Calculated properties

Formula, Symmetry, Functional, Remark, Result
ordered CdTe0.5Se0.5, No. 122, r²SCAN and r²SCAN+rVV10, signs depend on the cell's orientation, ionic contribution to the Pockels coefficient r63 0.70 pm/V; ionic contribution to the Pockels coefficient r41 0.71 pm/V
trigonal Se, No. 152, r²SCAN and r²SCAN+rVV10, signs depend on the cell's orientation, ionic contribution to the Pockels coefficient r11 -1.88 pm/V; ionic contribution to the Pockels coefficient r41 0.02 pm/V
Na4Al3Si3O12I, No. 218, DFT (r2SCAN), signs depend on the cell's orientation, ionic contribution to the Pockels coefficient r41 0.06 pm/V
wurtzite ZnSe, No. 186, DFT (r2SCAN), signs depend on the cell's orientation, ionic contribution to the Pockels coefficient r33 -0.24 pm/V; ionic contribution to the Pockels coefficient r13 0.23 pm/V; ionic contribution to the Pockels coefficient r51 0.20 pm/V
DyAl3(BO3)4, R32, DFT (r2SCAN), signs depend on the cell's orientation, ionic contribution to the Pockels coefficient r11 -0.67 pm/V; ionic contribution to the Pockels coefficient r41 -0.12 pm/V
Sr5(BO3)3Br, C2221, DFT (r2SCAN), signs depend on the cell's orientation, ionic contribution to the Pockels coefficient r41 0.01 pm/V; ionic contribution to the Pockels coefficient r63 0.10 pm/V; ionic contribution to the Pockels coefficient r52 0.19 pm/V
NbO(PO4), No. 33, DFT (r2SCAN), signs depend on the cell's orientation, ionic contribution to the Pockels coefficient r23 2.69 pm/V; ionic contribution to the Pockels coefficient r33 -0.61 pm/V; ionic contribution to the Pockels coefficient r42 0.28 pm/V; ionic contribution to the Pockels coefficient r51 0.10 pm/V; ionic contribution to the Pockels coefficient r13 0.03 pm/V
YHfF7, No. 4, DFT (r2SCAN), signs depend on the cell's orientation, ionic contribution to the Pockels coefficient r22 0.48 pm/V; ionic contribution to the Pockels coefficient r32 0.21 pm/V; ionic contribution to the Pockels coefficient r12 -0.14 pm/V; ionic contribution to the Pockels coefficient r43 0.11 pm/V; ionic contribution to the Pockels coefficient r52 0.05 pm/V; ionic contribution to the Pockels coefficient r61 0.04 pm/V
ZnInGaTe3S, No. 1, r²SCAN and r²SCAN+rVV10, signs depend on the cell's orientation, ionic contribution to the Pockels coefficient r52 -0.75 pm/V; ionic contribution to the Pockels coefficient r41 -0.79 pm/V; ionic contribution to the Pockels coefficient r63 -0.35 pm/V; ionic contribution to the Pockels coefficient r22 -0.47 pm/V; ionic contribution to the Pockels coefficient r53 -0.59 pm/V; ionic contribution to the Pockels coefficient r21 0.19 pm/V
CsCd(NO2)3, No. 146, DFT (r2SCAN), signs depend on the cell's orientation, ionic contribution to the Pockels coefficient r33 -0.16 pm/V; ionic contribution to the Pockels coefficient r11 -0.59 pm/V; ionic contribution to the Pockels coefficient r13 -0.34 pm/V; ionic contribution to the Pockels coefficient r41 -0.51 pm/V; ionic contribution to the Pockels coefficient r51 -0.49 pm/V; ionic contribution to the Pockels coefficient r22 0.22 pm/V